Computed values

Calculations on LuSI [Pmmn] with r2SCAN+rVV10 shifted to the HSE06 gap yield a lowest photon energy with direct absorption coefficient α_dir ≥ 1 μm⁻¹ of 3.88 eV, a calculated E_onset − Eg of 0.47 eV, a lowest photon energy with direct absorption coefficient α_dir ≥ 10 μm⁻¹ of 4.07 eV, a direct-transition absorption coefficient α(589 nm) of 0.00 per μm and a photovoltaic efficiency limit of a 0.5 μm film from direct optical transitions of 0.2 %. Calculations on Nb2O2(Se2O5)(SeO3)2 [Pc] with r2SCAN shifted to the HSE06 gap yield a lowest photon energy with direct absorption coefficient α_dir ≥ 1 μm⁻¹ of 4.06 eV, a calculated E_onset − Eg of 0.34 eV, a lowest photon energy with direct absorption coefficient α_dir ≥ 10 μm⁻¹ of 4.88 eV, a direct-transition absorption coefficient α(589 nm) of 0.00 per μm and a photovoltaic efficiency limit of a 0.5 μm film from direct optical transitions of 0.0 %. With r2SCAN shifted to the HSE06 gap, we obtain for Cs2CdPdF6 [I4/mmm] a lowest photon energy with direct absorption coefficient α_dir ≥ 1 μm⁻¹ of 3.43 eV, a calculated E_onset − Eg of 0.18 eV, a lowest photon energy with direct absorption coefficient α_dir ≥ 10 μm⁻¹ of 5.64 eV, a direct-transition absorption coefficient α(589 nm) of 0.00 per μm and a photovoltaic efficiency limit of a 0.5 μm film from direct optical transitions of 1.4 %. With r2SCAN+rVV10 shifted to the HSE06 gap, we obtain for Cs2CaTe2 (cesium calcium telluride) [Ibam] a lowest photon energy with direct absorption coefficient α_dir ≥ 1 μm⁻¹ of 3.42 eV, a calculated E_onset − Eg of 0.36 eV, a lowest photon energy with direct absorption coefficient α_dir ≥ 10 μm⁻¹ of 3.93 eV, a direct-transition absorption coefficient α(589 nm) of 0.00 per μm and a photovoltaic efficiency limit of a 0.5 μm film from direct optical transitions of 1.4 %. Calculations on KAl5S8 [C2/m] with r2SCAN shifted to the HSE06 gap yield a lowest photon energy with direct absorption coefficient α_dir ≥ 1 μm⁻¹ of 3.72 eV, a calculated E_onset − Eg of 0.50 eV, a lowest photon energy with direct absorption coefficient α_dir ≥ 10 μm⁻¹ of 4.23 eV, a direct-transition absorption coefficient α(589 nm) of 0.00 per μm and a photovoltaic efficiency limit of a 0.5 μm film from direct optical transitions of 0.5 %. With r2SCAN+rVV10 shifted to the HSE06 gap, we obtain for CuGa2(SeO3)4 [P2_1/c] a lowest photon energy with direct absorption coefficient α_dir ≥ 1 μm⁻¹ of 4.18 eV, a calculated E_onset − Eg of 0.18 eV, a lowest photon energy with direct absorption coefficient α_dir ≥ 10 μm⁻¹ of 6.51 eV, a direct-transition absorption coefficient α(589 nm) of 0.00 per μm and a photovoltaic efficiency limit of a 0.5 μm film from direct optical transitions of 0.0 %. Calculations on RbZnVCl6 (rubidium zinc vanadium chloride) [C2] with r2SCAN+U+rVV10 shifted to the HSE06 gap yield a lowest photon energy with direct absorption coefficient α_dir ≥ 1 μm⁻¹ of 3.13 eV, a calculated E_onset − Eg of 0.10 eV, a direct-transition absorption coefficient α(589 nm) of 0.00 per μm and a photovoltaic efficiency limit of a 0.5 μm film from direct optical transitions of 1.0 %. Calculations on KCa2NpO6 (potassium calcium neptunium oxide) [R3] with r2SCAN shifted to the HSE06 gap yield a lowest photon energy with direct absorption coefficient α_dir ≥ 1 μm⁻¹ of 3.37 eV, a calculated E_onset − Eg of 0.12 eV, a lowest photon energy with direct absorption coefficient α_dir ≥ 10 μm⁻¹ of 4.33 eV, a direct-transition absorption coefficient α(589 nm) of 0.00 per μm and a photovoltaic efficiency limit of a 0.5 μm film from direct optical transitions of 1.5 %. Calculations on NiSO4 [Pnma] with r2SCAN+U shifted to the HSE06 gap yield a lowest photon energy with direct absorption coefficient α_dir ≥ 1 μm⁻¹ of 5.20 eV, a calculated E_onset − Eg of 0.03 eV, a lowest photon energy with direct absorption coefficient α_dir ≥ 10 μm⁻¹ of 5.77 eV, a direct-transition absorption coefficient α(589 nm) of 0.00 per μm and a photovoltaic efficiency limit of a 0.5 μm film from direct optical transitions of 0.0 %. Calculations on C4H21NO6 [P2_1/m] with r2SCAN+rVV10 shifted to the HSE06 gap yield a lowest photon energy with direct absorption coefficient α_dir ≥ 1 μm⁻¹ of 6.42 eV, a calculated E_onset − Eg of 0.29 eV, a lowest photon energy with direct absorption coefficient α_dir ≥ 10 μm⁻¹ of 8.27 eV, a direct-transition absorption coefficient α(589 nm) of 0.00 per μm and a photovoltaic efficiency limit of a 0.5 μm film from direct optical transitions of 0.0 %. With r2SCAN shifted to the HSE06 gap, we obtain for Er2MoO6 (erbium molybdenum oxide) [C2/c] (remark: 4f levels left out) a lowest photon energy with direct absorption coefficient α_dir ≥ 1 μm⁻¹ of 3.91 eV, a calculated E_onset − Eg of 0.62 eV, a lowest photon energy with direct absorption coefficient α_dir ≥ 10 μm⁻¹ of 4.31 eV, a direct-transition absorption coefficient α(589 nm) of 0.00 per μm and a photovoltaic efficiency limit of a 0.5 μm film from direct optical transitions of 0.4 %. With r2SCAN shifted to the HSE06 gap, we obtain for Ba2PO3N [Pnma] a lowest photon energy with direct absorption coefficient α_dir ≥ 1 μm⁻¹ of 5.11 eV, a calculated E_onset − Eg of 0.16 eV, a lowest photon energy with direct absorption coefficient α_dir ≥ 10 μm⁻¹ of 5.72 eV, a direct-transition absorption coefficient α(589 nm) of 0.00 per μm and a photovoltaic efficiency limit of a 0.5 μm film from direct optical transitions of 0.0 %. With r2SCAN shifted to the HSE06 gap, we obtain for K4MgW3O12 (potassium magnesium tungsten oxide) [P-1] a lowest photon energy with direct absorption coefficient α_dir ≥ 1 μm⁻¹ of 6.53 eV, a calculated E_onset − Eg of 0.13 eV, a lowest photon energy with direct absorption coefficient α_dir ≥ 10 μm⁻¹ of 6.60 eV, a direct-transition absorption coefficient α(589 nm) of 0.00 per μm and a photovoltaic efficiency limit of a 0.5 μm film from direct optical transitions of 0.0 %. With r2SCAN shifted to the HSE06 gap, we obtain for Rb3KBi2O5 (rubidium potassium bismuth oxide) [Cm] a lowest photon energy with direct absorption coefficient α_dir ≥ 1 μm⁻¹ of 4.17 eV, a calculated E_onset − Eg of 0.12 eV, a lowest photon energy with direct absorption coefficient α_dir ≥ 10 μm⁻¹ of 4.30 eV, a direct-transition absorption coefficient α(589 nm) of 0.00 per μm and a photovoltaic efficiency limit of a 0.5 μm film from direct optical transitions of 0.0 %. Calculations on Cs2U2O7 [C2/m] with r2SCAN shifted to the HSE06 gap yield a lowest photon energy with direct absorption coefficient α_dir ≥ 1 μm⁻¹ of 3.83 eV, a calculated E_onset − Eg of 0.31 eV, a lowest photon energy with direct absorption coefficient α_dir ≥ 10 μm⁻¹ of 4.00 eV, a direct-transition absorption coefficient α(589 nm) of 0.00 per μm and a photovoltaic efficiency limit of a 0.5 μm film from direct optical transitions of 0.3 %. Calculations on ZnH2P2O7 [C2/c] with r2SCAN shifted to the HSE06 gap yield a lowest photon energy with direct absorption coefficient α_dir ≥ 1 μm⁻¹ of 7.73 eV, a calculated E_onset − Eg of 0.45 eV, a lowest photon energy with direct absorption coefficient α_dir ≥ 10 μm⁻¹ of 8.86 eV, a direct-transition absorption coefficient α(589 nm) of 0.00 per μm and a photovoltaic efficiency limit of a 0.5 μm film from direct optical transitions of 0.0 %. Calculations on CaHPO3·H2O [P2_1/c] with r2SCAN+rVV10 shifted to the HSE06 gap yield a lowest photon energy with direct absorption coefficient α_dir ≥ 1 μm⁻¹ of 8.36 eV, a calculated E_onset − Eg of 0.24 eV, a lowest photon energy with direct absorption coefficient α_dir ≥ 10 μm⁻¹ of 8.62 eV, a direct-transition absorption coefficient α(589 nm) of 0.00 per μm and a photovoltaic efficiency limit of a 0.5 μm film from direct optical transitions of 0.0 %. Calculations on Li2NiMnTi2O8 [C2/m] with r2SCAN+U shifted to the HSE06 gap yield a lowest photon energy with direct absorption coefficient α_dir ≥ 1 μm⁻¹ of 3.13 eV, a calculated E_onset − Eg of 0.41 eV, a lowest photon energy with direct absorption coefficient α_dir ≥ 10 μm⁻¹ of 3.90 eV, a direct-transition absorption coefficient α(589 nm) of 0.00 per μm and a photovoltaic efficiency limit of a 0.5 μm film from direct optical transitions of 2.9 %. Calculations on FrCoF6 [P-1] with r2SCAN+U shifted to the HSE06 gap yield a lowest photon energy with direct absorption coefficient α_dir ≥ 1 μm⁻¹ of 2.96 eV, a calculated E_onset − Eg of 0.10 eV, a lowest photon energy with direct absorption coefficient α_dir ≥ 10 μm⁻¹ of 3.58 eV, a direct-transition absorption coefficient α(589 nm) of 0.00 per μm and a photovoltaic efficiency limit of a 0.5 μm film from direct optical transitions of 4.4 %. Calculations on Am4Zr3O12 [P-1] with r2SCAN shifted to the HSE06 gap yield a lowest photon energy with direct absorption coefficient α_dir ≥ 1 μm⁻¹ of 2.95 eV, a calculated E_onset − Eg of 0.02 eV, a lowest photon energy with direct absorption coefficient α_dir ≥ 10 μm⁻¹ of 3.20 eV, a direct-transition absorption coefficient α(589 nm) of 0.00 per μm and a photovoltaic efficiency limit of a 0.5 μm film from direct optical transitions of 5.2 %. With r2SCAN+rVV10 shifted to the HSE06 gap, we obtain for RbHgIrCl6 (rubidium mercury iridium chloride) [P312] a lowest photon energy with direct absorption coefficient α_dir ≥ 1 μm⁻¹ of 3.57 eV, a calculated E_onset − Eg of 0.19 eV, a lowest photon energy with direct absorption coefficient α_dir ≥ 10 μm⁻¹ of 3.64 eV, a direct-transition absorption coefficient α(589 nm) of 0.00 per μm and a photovoltaic efficiency limit of a 0.5 μm film from direct optical transitions of 0.9 %. Calculations on Tl2U3O8(TeO3)2 [P-1] with r2SCAN shifted to the HSE06 gap yield a lowest photon energy with direct absorption coefficient α_dir ≥ 1 μm⁻¹ of 3.99 eV, a calculated E_onset − Eg of 0.18 eV, a lowest photon energy with direct absorption coefficient α_dir ≥ 10 μm⁻¹ of 4.45 eV, a direct-transition absorption coefficient α(589 nm) of 0.00 per μm and a photovoltaic efficiency limit of a 0.5 μm film from direct optical transitions of 0.0 %. With r2SCAN+rVV10 shifted to the HSE06 gap, we obtain for C11H20N2O4 [P-1] a lowest photon energy with direct absorption coefficient α_dir ≥ 1 μm⁻¹ of 6.10 eV, a calculated E_onset − Eg of 0.15 eV, a lowest photon energy with direct absorption coefficient α_dir ≥ 10 μm⁻¹ of 7.06 eV, a direct-transition absorption coefficient α(589 nm) of 0.00 per μm and a photovoltaic efficiency limit of a 0.5 μm film from direct optical transitions of 0.0 %. With r2SCAN+rVV10 shifted to the HSE06 gap, we obtain for TiF4 (titanium fluoride) [C2/c] a lowest photon energy with direct absorption coefficient α_dir ≥ 1 μm⁻¹ of 7.30 eV, a calculated E_onset − Eg of 0.05 eV, a lowest photon energy with direct absorption coefficient α_dir ≥ 10 μm⁻¹ of 7.40 eV, a direct-transition absorption coefficient α(589 nm) of 0.00 per μm and a photovoltaic efficiency limit of a 0.5 μm film from direct optical transitions of 0.0 %. With r2SCAN shifted to the HSE06 gap, we obtain for Sr2AtO6H [P1] a lowest photon energy with direct absorption coefficient α_dir ≥ 1 μm⁻¹ of 3.08 eV, a calculated E_onset − Eg of 0.18 eV, a lowest photon energy with direct absorption coefficient α_dir ≥ 10 μm⁻¹ of 3.56 eV, a direct-transition absorption coefficient α(589 nm) of 0.00 per μm and a photovoltaic efficiency limit of a 0.5 μm film from direct optical transitions of 3.6 %. Calculations on Sr2VF7 (strontium vanadium fluoride) [P2_1/c] with r2SCAN+U shifted to the HSE06 gap yield a lowest photon energy with direct absorption coefficient α_dir ≥ 1 μm⁻¹ of 7.35 eV, a calculated E_onset − Eg of 2.91 eV, a lowest photon energy with direct absorption coefficient α_dir ≥ 10 μm⁻¹ of 8.20 eV, a direct-transition absorption coefficient α(589 nm) of 0.00 per μm and a photovoltaic efficiency limit of a 0.5 μm film from direct optical transitions of 0.0 %. Calculations on K4PaNp3O12 (potassium protactinium neptunium oxide) [C2/m] with r2SCAN shifted to the HSE06 gap yield a lowest photon energy with direct absorption coefficient α_dir ≥ 1 μm⁻¹ of 3.22 eV, a calculated E_onset − Eg of 0.21 eV, a lowest photon energy with direct absorption coefficient α_dir ≥ 10 μm⁻¹ of 3.25 eV, a direct-transition absorption coefficient α(589 nm) of 0.00 per μm and a photovoltaic efficiency limit of a 0.5 μm film from direct optical transitions of 2.8 %. With r2SCAN shifted to the HSE06 gap, we obtain for Cs2Ca3(SO4)4 [P2_1/c] a lowest photon energy with direct absorption coefficient α_dir ≥ 1 μm⁻¹ of 8.22 eV, a calculated E_onset − Eg of 1.01 eV, a lowest photon energy with direct absorption coefficient α_dir ≥ 10 μm⁻¹ of 8.73 eV, a direct-transition absorption coefficient α(589 nm) of 0.00 per μm and a photovoltaic efficiency limit of a 0.5 μm film from direct optical transitions of 0.0 %. Calculations on C10H16Cl2N4 [C2/c] with r2SCAN+rVV10 shifted to the HSE06 gap yield a lowest photon energy with direct absorption coefficient α_dir ≥ 1 μm⁻¹ of 5.70 eV, a calculated E_onset − Eg of 0.07 eV, a lowest photon energy with direct absorption coefficient α_dir ≥ 10 μm⁻¹ of 5.79 eV, a direct-transition absorption coefficient α(589 nm) of 0.00 per μm and a photovoltaic efficiency limit of a 0.5 μm film from direct optical transitions of 0.0 %. Calculations on Pr2Ta2O7Cl2 [C2/m] with r2SCAN shifted to the HSE06 gap (remark: 4f levels left out) yield a lowest photon energy with direct absorption coefficient α_dir ≥ 1 μm⁻¹ of 4.79 eV, a calculated E_onset − Eg of 0.13 eV, a lowest photon energy with direct absorption coefficient α_dir ≥ 10 μm⁻¹ of 5.53 eV, a direct-transition absorption coefficient α(589 nm) of 0.00 per μm and a photovoltaic efficiency limit of a 0.5 μm film from direct optical transitions of 0.0 %. With r2SCAN+rVV10 shifted to the HSE06 gap, we obtain for Cs2KAuO2 (cesium potassium gold oxide) [P4_2/mnm] a lowest photon energy with direct absorption coefficient α_dir ≥ 1 μm⁻¹ of 3.15 eV, a calculated E_onset − Eg of 0.44 eV, a lowest photon energy with direct absorption coefficient α_dir ≥ 10 μm⁻¹ of 3.47 eV, a direct-transition absorption coefficient α(589 nm) of 0.00 per μm and a photovoltaic efficiency limit of a 0.5 μm film from direct optical transitions of 3.2 %. With r2SCAN shifted to the HSE06 gap, we obtain for TlPbF3 [R3c] a lowest photon energy with direct absorption coefficient α_dir ≥ 1 μm⁻¹ of 4.93 eV, a calculated E_onset − Eg of 0.21 eV, a lowest photon energy with direct absorption coefficient α_dir ≥ 10 μm⁻¹ of 5.29 eV, a direct-transition absorption coefficient α(589 nm) of 0.00 per μm and a photovoltaic efficiency limit of a 0.5 μm film from direct optical transitions of 0.0 %.